Simulation summary

rhombohedral V3Cr (R-3m) by DFT (r2SCAN) -> net magnetic moment μ 0.00 Bohr magnetons per atom
diaspore (aluminium oxyhydroxide) (Pnma) by r2SCAN+rVV10 -> net magnetic moment μ 0.00 Bohr magnetons per atom